Calculated properties

crystal, space group, functional, elastic constant (C44) [GPa], elastic constant (C55) [GPa], elastic constant (C66) [GPa], elastic constant (C15) [GPa], elastic constant (C25) [GPa], elastic constant (C35) [GPa]
BaSn(OH)6, P21/c, r²SCAN, 28.3, 21.3, 25.1, -0.8, 0.9, 8.1